Computed values

Task: estimate the r2SCAN+U+rVV10 result for FeTl3I5 [Pmma].
Answer: volume of the conventional unit cell (18 atoms) 665.5 Å³ and volume per atom 36.97 Å³

Q: What does DFT (LDA) give for LiAgC2N2 [R-3m]?
A: The conventional cell volume (hexagonal axes) is 230.1 Å³ and the number of formula units Z is 3.

Q: What does DFT (PBE) give for ordered Hf0.5Ti0.5N [C2/m]?
A: The unit-cell volume is 257.0 Å³ and the number of atoms in the cell is 24.

Q: What does DFT (r2SCAN) give for SnIr [P6/mmm]?
A: The unit cell volume is 118.8 Å³ and the number of formula units Z is 3.